Computed values

| formula | space group | case | functional | remark | formation energy [eV per atom] |
|---|---|---|---|---|---|
| nickel gallium silicide (Ni3GaSi2) | P6/mmm | - | DFT (PBEsol) | - | -0.53 |
| strontium thorium lithium selenide (Sr2ThLi2Se5) | C2/m | - | hybrid DFT (HSE06) | - | -1.91 |
| Sr12Ag6Al | Im-3 | - | DFT (r2SCAN) | - | -0.17 |
| indium molybdenum oxide (In2MoO6) | P212121 | - | DFT (r2SCAN) | - | -1.91 |
| EuTl2 intermetallic | P63/mmc | - | DFT (r2SCAN) | - | -0.44 |
| NaYbSiO4 | Pnma | - | DFT (r2SCAN) | - | -3.05 |
| molybdenum manganese antimonide (MoMnSb2) | P63/m | - | r²SCAN+rVV10 | - | 0.05 |
| MnInAl | P42/mmc | - | hybrid DFT (HSE06) | not the ground state; doubtful | 0.09 |
| MgB4O7 | Ama2 | - | r²SCAN+rVV10 | - | -2.71 |
| C6H20Cl2N4O4S | C2/c | - | r²SCAN+rVV10 | - | -0.36 |
| Fr2KAsH2F4 | I4/mmm | - | PET-MAD-S 1.6 (machine-learned potential) | - | -1.76 |
| Sr2Ca3Mg intermetallic | Cmmm | - | DFT (r2SCAN) | - | 0.02 |
| lithium calcium ruthenium silicide (Li2CaRuSi) | P4/nmm | - | DFT (r2SCAN) | - | -0.39 |
| lithium hafnium nitride (Li2HfN2) | P-3m1 | - | r²SCAN+D4 | - | -1.40 |
| Cd2InPN4 | Pmn21 | - | PET-OMat-S (machine-learned potential) | - | -0.10 |
| SrCa2GeO | P4/mmm | - | DFT (r2SCAN) | - | -1.66 |
| CuAu-ordered CuAlSe2 | P-4m2 | - | DFT (LDA) | - | -0.61 |
| Co3Ir2Pt | P3m1 | - | DFT (r2SCAN) | - | 0.01 |
| hexagonal MnPtGa | - | - | DFT (r2SCAN) | - | -0.66 |
| HfPdGa intermetallic | P-6m2 | - | DFT (PBEsol) | - | -0.71 |
| Ba4Zn3In | I4/mmm | - | DFT (r2SCAN) | - | -0.25 |
| rubidium silver telluride (RbAgTe) | P63/mmc | - | SevenNet-l3i5 (machine-learned potential) | - | -0.65 |
| Ni5Pt | C2/m | - | DFT (r2SCAN) | - | -0.05 |
| AgZn2Al | R-3m | - | DFT (r2SCAN) | - | 0.00 |
| barium strontium antimonide (Ba2SrSb2) | P-3m1 | - | SevenNet-0 (machine-learned potential) | - | -1.05 |
| Pd2Ge0.762As0.238 | P-62m | random mixed crystal | DFT (r2SCAN) | - | -0.49 |
| Lu5N3O3 | Pmm2 | - | DFT (PBEsol) | - | -2.31 |
| HfBeGa2 intermetallic | P4/mmm | - | DFT (r2SCAN) | - | -0.34 |
| Ba3As2N | P-62m | - | DFT (PBEsol) | - | -0.80 |
| Li2In2SiS6 | Cc | - | DFT (LDA) | - | -0.90 |
| Ba2In6Sn | P-3m1 | - | PET-OMat-S (machine-learned potential) | - | -0.38 |
| lanthanum platinum tin silicide (La2Pt3SnSi4) | P-4m2 | - | DFT (r2SCAN) | - | -0.99 |